DFT results

- w-BN in P63mc: DFT-PBEsol unit-cell volume 23.54 Å³, number of formula units Z 2
- LaScH2I4 in C2/m: HSE06+D3 unit-cell volume 873.5 Å³, number of formula units Z 4